Crystal  Symmetry  Theory  Remark  Result
α-Co  P6_3/mmc  GGA-PBEsol  -  unit cell volume 20.72 Å³; number of atoms in the cell 2
InGaSe3  I4/mcm  MACE-MPA-0 (machine-learned potential)  doubtful: it relaxed to a cell whose proportions differ from the given one's by over 8%  unit cell volume (Z = 4) 481.4 Å³; volume per atom 24.07 Å³
TiSnS3  P21/m  r2SCAN+rVV10  -  unit-cell volume (Z = 2) 238.3 Å³
TiAsO3  C2  r2SCAN+U+rVV10  -  cell volume (Z = 24) 1604 Å³; volume per atom 13.37 Å³
Ni2Ag3Cl10  C2/m  r2SCAN+U+rVV10  -  conventional cell volume (Z = 2) 662.1 Å³; volume per atom 22.07 Å³
NbW2HfSi4  Pm  GGA-PBEsol  -  conventional cell volume (Z = 1) 119.8 Å³; volume per atom 14.98 Å³
ZnCa3C  Pm-3m  r²SCAN  -  volume of the conventional unit cell (5 atoms) 128.8 Å³
CuAu  C2/m  EAM (force field)  -  cell volume 174.8 Å³; number of atoms in the cell 12
Au2AgFrS2  C2/m  r2SCAN+rVV10  -  conventional cell volume 343.9 Å³; number of atoms in the cell 12; volume per atom 28.66 Å³
Al2NaLiS4  I-4  optB86b-vdW  -  volume of the conventional unit cell 340.2 Å³; number of formula units Z 2
BiK3As6Se12  P-3  GGA-PBEsol  -  volume of the unit cell 616.2 Å³; number of formula units Z 1
Ca5RhPd4  P4/mmm  SevenNet-l3i5 (machine-learned potential)  -  unit-cell volume 216.4 Å³; number of formula units Z 1